formula, symmetry, functional, result
CuBSe2, Pna21, r2SCAN, F_vib(50 K) 48 meV per atom; F_vib(100 K) 45 meV per atom; F_vib(200 K) 31 meV per atom; F_vib(298 K) 7 meV per atom; F_vib(600 K) -105 meV per atom; F_vib(1000 K) -310 meV per atom
KBS2, R-3c, r2SCAN, F_vib(50 K) 56 meV per atom; F_vib(100 K) 52 meV per atom; F_vib(200 K) 34 meV per atom; F_vib(298 K) 8 meV per atom; F_vib(600 K) -110 meV per atom; F_vib(1000 K) -323 meV per atom
K₂PdO₂, Immm, r2SCAN, F_vib(50 K) 45 meV per atom; F_vib(100 K) 42 meV per atom; F_vib(200 K) 27 meV per atom; F_vib(298 K) 3 meV per atom; F_vib(600 K) -112 meV per atom; F_vib(1000 K) -323 meV per atom
Sr₂CaTeO₆, R3̄, r2SCAN, F_vib(50 K) 60 meV per atom; F_vib(100 K) 58 meV per atom; F_vib(200 K) 45 meV per atom; F_vib(298 K) 25 meV per atom; F_vib(600 K) -73 meV per atom; F_vib(1000 K) -260 meV per atom
K₅AgBi₂, R3̄m, r2SCAN+rVV10, F_vib(50 K) 13 meV per atom; F_vib(100 K) 3 meV per atom; F_vib(200 K) -33 meV per atom; F_vib(298 K) -81 meV per atom; F_vib(600 K) -272 meV per atom; F_vib(1000 K) -585 meV per atom
witherite (BaCO₃), Pnma, r2SCAN, F_vib(50 K) 93 meV per atom; F_vib(100 K) 91 meV per atom; F_vib(200 K) 79 meV per atom; F_vib(298 K) 59 meV per atom; F_vib(600 K) -32 meV per atom; F_vib(1000 K) -203 meV per atom
YAg₂InO₄, P3̄m1, r2SCAN, F_vib(50 K) 52 meV per atom; F_vib(100 K) 48 meV per atom; F_vib(200 K) 33 meV per atom; F_vib(298 K) 9 meV per atom; F_vib(600 K) -102 meV per atom; F_vib(1000 K) -307 meV per atom
Mg2Ga2Te2S3, P-3m1, r2SCAN+rVV10, F_vib(50 K) 34 meV per atom; F_vib(100 K) 30 meV per atom; F_vib(200 K) 11 meV per atom; F_vib(298 K) -18 meV per atom; F_vib(600 K) -150 meV per atom; F_vib(1000 K) -383 meV per atom
TiO2(B), C2/m, r2SCAN, F_vib(50 K) 73 meV per atom; F_vib(100 K) 72 meV per atom; F_vib(200 K) 66 meV per atom; F_vib(298 K) 52 meV per atom; F_vib(600 K) -24 meV per atom; F_vib(1000 K) -180 meV per atom
Ga₂P₃O₉F₃, P6₃/m, r2SCAN, F_vib(50 K) 92 meV per atom; F_vib(100 K) 90 meV per atom; F_vib(200 K) 82 meV per atom; F_vib(298 K) 67 meV per atom; F_vib(600 K) -9 meV per atom; F_vib(1000 K) -160 meV per atom
La₂SiO₅, C2/c, r2SCAN, F_vib(50 K) 68 meV per atom; F_vib(100 K) 66 meV per atom; F_vib(200 K) 55 meV per atom; F_vib(298 K) 36 meV per atom; F_vib(600 K) -58 meV per atom; F_vib(1000 K) -237 meV per atom
Ba2BiMnS5, Cmc21, r2SCAN+rVV10, F_vib(50 K) 28 meV per atom; F_vib(100 K) 23 meV per atom; F_vib(298 K) -34 meV per atom; F_vib(600 K) -180 meV per atom; F_vib(1000 K) -432 meV per atom
CrHfNbO₆, P4₂nm, r2SCAN+U, F_vib(50 K) 70 meV per atom; F_vib(100 K) 69 meV per atom; F_vib(200 K) 61 meV per atom; F_vib(298 K) 46 meV per atom; F_vib(600 K) -34 meV per atom; F_vib(1000 K) -196 meV per atom
GdNbO₄, P2/c, r2SCAN, F_vib(50 K) 66 meV per atom; F_vib(100 K) 65 meV per atom; F_vib(200 K) 56 meV per atom; F_vib(298 K) 39 meV per atom; F_vib(600 K) -48 meV per atom; F_vib(1000 K) -218 meV per atom
LaCuMnSe₃, P2₁/m, r2SCAN, F_vib(50 K) 22 meV per atom; F_vib(100 K) 17 meV per atom; F_vib(200 K) -8 meV per atom; F_vib(298 K) -44 meV per atom; F_vib(600 K) -200 meV per atom; F_vib(1000 K) -466 meV per atom
Sr₂YAg₅S₆, C2/m, r2SCAN, F_vib(50 K) 26 meV per atom; F_vib(100 K) 20 meV per atom; F_vib(200 K) -5 meV per atom; F_vib(298 K) -40 meV per atom; F_vib(600 K) -193 meV per atom; F_vib(1000 K) -455 meV per atom
K₂NbCl₆, P4/mnc, r2SCAN+rVV10, F_vib(50 K) 26 meV per atom; F_vib(100 K) 20 meV per atom; F_vib(200 K) -5 meV per atom; F_vib(298 K) -40 meV per atom; F_vib(600 K) -193 meV per atom; F_vib(1000 K) -455 meV per atom
Rb₂O₂, Immm, r2SCAN, F_vib(50 K) 37 meV per atom; F_vib(100 K) 32 meV per atom; F_vib(200 K) 11 meV per atom; F_vib(298 K) -21 meV per atom; F_vib(600 K) -159 meV per atom; F_vib(1000 K) -400 meV per atom
Tm2O3, Ia-3, r2SCAN, F_vib(50 K) 59 meV per atom; F_vib(100 K) 57 meV per atom; F_vib(200 K) 46 meV per atom; F_vib(298 K) 28 meV per atom; F_vib(600 K) -66 meV per atom; F_vib(1000 K) -248 meV per atom
ordered Mg₀.₅Zn₀.₅Se₀.₅S₀.₅, P3m1, r2SCAN, F_vib(50 K) 37 meV per atom; F_vib(100 K) 33 meV per atom; F_vib(200 K) 16 meV per atom; F_vib(298 K) -11 meV per atom; F_vib(600 K) -136 meV per atom; F_vib(1000 K) -361 meV per atom
Li4SeO5, C2/c, r2SCAN, F_vib(50 K) 80 meV per atom; F_vib(100 K) 79 meV per atom; F_vib(200 K) 74 meV per atom; F_vib(298 K) 62 meV per atom; F_vib(600 K) -6 meV per atom; F_vib(1000 K) -151 meV per atom
Gd₃OsO₇, Amm2, r2SCAN, F_vib(50 K) 58 meV per atom; F_vib(100 K) 56 meV per atom; F_vib(200 K) 44 meV per atom; F_vib(298 K) 24 meV per atom; F_vib(600 K) -76 meV per atom; F_vib(1000 K) -264 meV per atom
Ir5Sn7, I4mm, r2SCAN, F_vib(50 K) 24 meV per atom; F_vib(100 K) 18 meV per atom; F_vib(200 K) -5 meV per atom; F_vib(298 K) -40 meV per atom; F_vib(600 K) -192 meV per atom; F_vib(1000 K) -452 meV per atom
orpiment (As₂S₃), -, r2SCAN+rVV10, F_vib(50 K) 38 meV per atom; F_vib(100 K) 34 meV per atom; F_vib(200 K) 17 meV per atom; F_vib(298 K) -11 meV per atom; F_vib(600 K) -137 meV per atom; F_vib(1000 K) -363 meV per atom